When Sn3As2Te2S4 (space group R-3m) (scheme: MBD-FI, parts: layers) is calculated with HSE06+TS (on r2SCAN+rVV10's structures), the interlayer binding energy at the HSE06+TS level is 16.3 meV Å⁻².